Simulation summary

crystal & space group & functional & result \\
\hline
beta-MgSO$_{4}$ & - & hybrid DFT (HSE06) & computed least direct gap 7.89 eV \\
orthorhombic PdS2 & Pbca & GW (G₀W₀@HSE06) & computed least direct gap 1.93 eV; quasiparticle weight at valence top 0.76; quasiparticle weight at conduction bottom 0.77 \\